We ran DFT (r2SCAN) on intermetallic La5Ni2Sn (I4/mcm) and found that its energy above the ground-state hull is 30 meV per atom, its E_coh per atom is 4.44 eV per atom, its electronic density of states at the Fermi level N(EF) is 0.87 per eV per atom, its Sommerfeld parameter γ from the bare DOS at EF is 16.40 mJ/(mol K²), its ρ_calc is 6.79 g/cc and its ΔEf with SOC is -0.412 eV per atom.

We ran DFT (r2SCAN) on intermetallic SrRhPtGa2 (I-4m2) and found that its energy above the ground-state hull is 32 meV per atom, its E_coh per atom is 4.56 eV per atom, its electronic density of states at the Fermi level N(EF) is 0.37 per eV per atom, its Sommerfeld parameter γ from the bare DOS at EF is 4.35 mJ/(mol K²), its ρ_calc is 9.00 g/cc and its ΔEf with SOC is -0.824 eV per atom.

When Hf10FeSb5 (hafnium iron antimonide) (I422) is calculated with DFT (r2SCAN), the energy above the ground-state hull is 0.0 meV per atom, the E_coh per atom is 5.58 eV per atom, the electronic density of states at the Fermi level N(EF) is 0.63 per eV per atom, the Sommerfeld parameter γ from the bare DOS at EF is 23.7 mJ/(mol K²), the ρ_calc is 12.17 g/cc and the ΔEf with SOC is -0.517 eV per atom.

We ran r2SCAN+U on K2Ni3F8 (potassium nickel fluoride) (C2/m) and found that its vibrational entropy S_vib at T = 50 K is 25 J/(mol K), its vibrational entropy S_vib at T = 100 K is 88 J/(mol K), its vibrational entropy S_vib at T = 200 K is 222 J/(mol K), its vibrational entropy S_vib at T = 298 K is 326 J/(mol K), its vibrational entropy S_vib at T = 600 K is 537 J/(mol K) and its vibrational entropy S_vib at T = 1000 K is 698 J/(mol K).

We ran PBEsol+DMFT on ordered Mo0.5W0.5Pt2 (Pmmm) (1:1 superlattice) and found that its Sommerfeld coefficient γ is 4.281 mJ/(mol K²).

When Ni5SnAs2 (Immm) is calculated with PBEsol+DMFT, the Sommerfeld coefficient γ is 16.416 mJ/(mol K²).

We ran r2SCAN+rVV10 on ordered BaSe0.25S0.75 (P2/m) and found that its vibrational entropy S_vib at T = 50 K is 11.6 J/(mol K), its vibrational entropy S_vib at T = 100 K is 32.2 J/(mol K), its vibrational entropy S_vib at T = 200 K is 61.6 J/(mol K), its vibrational entropy S_vib at T = 298 K is 80.6 J/(mol K), its vibrational entropy S_vib at T = 600 K is 114.8 J/(mol K) and its vibrational entropy S_vib at T = 1000 K is 140.0 J/(mol K).

When Rb2AgBrF8 (Immm) is calculated with DFT (r2SCAN), the vibrational entropy S_vib at T = 50 K is 61 J/(mol K), the vibrational entropy S_vib at T = 100 K is 155 J/(mol K), the vibrational entropy S_vib at T = 200 K is 295 J/(mol K), the vibrational entropy S_vib at T = 298 K is 395 J/(mol K), the vibrational entropy S_vib at T = 600 K is 590 J/(mol K) and the vibrational entropy S_vib at T = 1000 K is 739 J/(mol K).

We ran DFT (r2SCAN) on intermetallic La4Ru2Rh (Fdd2) and found that its energy above the ground-state hull is 77 meV per atom, its E_coh per atom is 5.18 eV per atom, its electronic density of states at the Fermi level N(EF) is 0.74 per eV per atom, its Sommerfeld parameter γ from the bare DOS at EF is 12.25 mJ/(mol K²) and its ρ_calc is 7.92 g/cc.

We ran DFT (r2SCAN) on ScCoRuSi (scandium cobalt ruthenium silicide) (F-43m) and found that its energy above the ground-state hull is 99 meV per atom, its E_coh per atom is 5.56 eV per atom, its electronic density of states at the Fermi level N(EF) is 0.06 per eV per atom, its Sommerfeld parameter γ from the bare DOS at EF is 0.56 mJ/(mol K²) and its ρ_calc is 7.37 g/cc.

When Rb2CeO3 (rubidium cerium oxide) (C2/m) is calculated with DFT (r2SCAN), the Cv (T = 50 K) is 43.8 J/(mol K), the Cv (T = 100 K) is 82.2 J/(mol K), the Cv (T = 200 K) is 120.6 J/(mol K), the Cv (T = 298 K) is 134.4 J/(mol K), the Cv (T = 600 K) is 145.2 J/(mol K) and the Cv (T = 1000 K) is 148.2 J/(mol K).

When La5Pd2In19 (P4/mmm) is calculated with DFT (r2SCAN), the energy above the ground-state hull is 2 meV per atom, the E_coh per atom is 3.40 eV per atom, the electronic density of states at the Fermi level N(EF) is 0.42 per eV per atom, the Sommerfeld parameter γ from the bare DOS at EF is 25.7 mJ/(mol K²) and the ρ_calc is 7.65 g/cc.

When ordered SrAg2Sn0.5Ge1.5 (P-4m2) is calculated with DFT (r2SCAN), the energy above the ground-state hull is 72 meV per atom, the E_coh per atom is 3.29 eV per atom, the electronic density of states at the Fermi level N(EF) is 0.39 per eV per atom, the Sommerfeld parameter γ from the bare DOS at EF is 4.55 mJ/(mol K²), the ρ_calc is 6.92 g/cc and the ΔEf with SOC is -0.296 eV per atom.

We ran DFT (r2SCAN) on La2Ir4CuSb3 (P-4m2) and found that its energy above the ground-state hull is 19 meV per atom, its E_coh per atom is 5.47 eV per atom, its electronic density of states at the Fermi level N(EF) is 0.31 per eV per atom, its Sommerfeld parameter γ from the bare DOS at EF is 7.3 mJ/(mol K²), its ρ_calc is 11.81 g/cc and its ΔEf with SOC is -0.661 eV per atom.

We ran DFT (r2SCAN) on intermetallic Y3Au2In (P4/mmm) and found that its energy above the ground-state hull is 33 meV per atom, its E_coh per atom is 4.42 eV per atom, its electronic density of states at the Fermi level N(EF) is 0.60 per eV per atom, its Sommerfeld parameter γ from the bare DOS at EF is 8.52 mJ/(mol K²), its ρ_calc is 8.86 g/cc and its ΔEf with SOC is -0.835 eV per atom.

When RuOCl2 (Immm) (external pressure of 6 GPa) is calculated with PBEsol+DMFT, the Sommerfeld coefficient γ is 2.892 mJ/(mol K²).

When melt-quenched amorphous Si0.67Zr0.24B0.09O1.52N0.29 is calculated with r2SCAN+rVV10 (remark: a learned potential made the glass), the vibrational contribution to the entropy at 300 K is 1.77 k_B per atom and the zero-point energy per atom is 98.7 meV per atom.

When the (010) surface of Ta2Nb7 (C2/m) (7.0 Å film) is calculated with PBEsol+DMFT, the Sommerfeld coefficient γ is 28.215 mJ/(mol K²).

We ran DFT (r2SCAN) on Sc5Al2 (R-3m) and found that its energy above the ground-state hull is 62 meV per atom, its E_coh per atom is 4.17 eV per atom, its electronic density of states at the Fermi level N(EF) is 0.85 per eV per atom, its Sommerfeld parameter γ from the bare DOS at EF is 14.07 mJ/(mol K²) and its ρ_calc is 3.07 g/cc.

When ordered Ta1.5Nb0.5WCo (Pmm2) (at the lattice parameters of Ta3NbW2Ru2) is calculated with PBEsol+DMFT, the Sommerfeld coefficient γ is 13.484 mJ/(mol K²).

We ran r2SCAN+rVV10 on amorphous Ta60Hf40 oxide (remark: a learned potential made the glass) and found that its vibrational contribution to the entropy at 300 K is 2.44 k_B per atom and its zero-point energy per atom is 70.4 meV per atom.

When Pt2Ni2CuRu3 (Fmmm) (+1% biaxial strain in the (001) plane) is calculated with PBEsol+DMFT, the Sommerfeld coefficient γ is 44.792 mJ/(mol K²).

When intermetallic Ba3Mg2In9 (Immm) is calculated with DFT (r2SCAN), the energy above the ground-state hull is 33 meV per atom, the E_coh per atom is 2.71 eV per atom, the electronic density of states at the Fermi level N(EF) is 0.43 per eV per atom, the Sommerfeld parameter γ from the bare DOS at EF is 14.1 mJ/(mol K²) and the ρ_calc is 6.06 g/cc.

When intermetallic Pd2CuIn2 (C2/m) (at the lattice parameters of Au2CuIn2) is calculated with PBEsol+DMFT, the Sommerfeld coefficient γ is 4.560 mJ/(mol K²).

When LaNi2SbN (Cmcm) is calculated with DFT (r2SCAN), the energy above the ground-state hull is 7 meV per atom, the E_coh per atom is 4.84 eV per atom, the electronic density of states at the Fermi level N(EF) is 0.68 per eV per atom, the Sommerfeld parameter γ from the bare DOS at EF is 8.00 mJ/(mol K²), the ρ_calc is 7.99 g/cc and the ΔEf with SOC is -0.720 eV per atom.

When intermetallic Sc3CoNi2 (P4/mmm) is calculated with DFT (r2SCAN), the energy above the ground-state hull is 4 meV per atom, the E_coh per atom is 4.77 eV per atom, the electronic density of states at the Fermi level N(EF) is 0.49 per eV per atom, the Sommerfeld parameter γ from the bare DOS at EF is 7.02 mJ/(mol K²) and the ρ_calc is 5.52 g/cc.

We ran PBEsol+DMFT on Sc6IrCo5 (Cmmm) (+3% uniaxial strain along [001]) and found that its Sommerfeld coefficient γ is 19.81 mJ/(mol K²).

When intermetallic Mg3Ag4In2Ga2 (P-3m1) is calculated with DFT (r2SCAN), the energy above the ground-state hull is 62 meV per atom, the E_coh per atom is 2.56 eV per atom, the electronic density of states at the Fermi level N(EF) is 0.33 per eV per atom, the Sommerfeld parameter γ from the bare DOS at EF is 8.6 mJ/(mol K²) and the ρ_calc is 6.56 g/cc.

We ran DFT (r2SCAN) on Hf5VN6 (hafnium vanadium nitride) (C2/m) and found that its energy above the ground-state hull is 35 meV per atom, its E_coh per atom is 7.22 eV per atom, its electronic density of states at the Fermi level N(EF) is 0.34 per eV per atom, its Sommerfeld parameter γ from the bare DOS at EF is 9.6 mJ/(mol K²), its ρ_calc is 12.57 g/cc and its ΔEf with SOC is -1.784 eV per atom.

We ran r2SCAN, quasi-harmonic to first order, at constant pressure, with the electrons' part, if any on wurtz-stannite Cu2MgSiSe4 and found that its CP (r²SCAN, T = 300 K) is 186.4 J/(mol K).

We ran r2SCAN, harmonic on TiO2 (P-1) and found that its high-to-low edge ratio of the lowest-lying vibrational band gap at the r2SCAN level (1 if no gap opens) is 1.06, its DFT-r2SCAN zero point energy is 72.9 meV per atom and its vib. entropy (298 K, r2SCAN) is 51.0 J/(mol K). In the lab, TiO2 (phase not stated) shows a standard entropy of 50.3 J/(mol K) (298 K).

When SrCu3O4 (strontium copper oxide) (Cmmm) is calculated with PBEsol+DMFT, the Sommerfeld coefficient γ is 25.192 mJ/(mol K²).